Compound & Symmetry & Method & Result \\
\hline
orthorhombic MoTiCN & No. 25 & r²SCAN+SOC & cell volume V 40.70 Å³; number of atoms in the cell 4; volume per atom 10.18 Å³ \\
tetragonal intermetallic Ti$_2$AuBe$_2$ & No. 127 & r²SCAN & conventional cell volume (10 atoms) 131.9 Å³ \\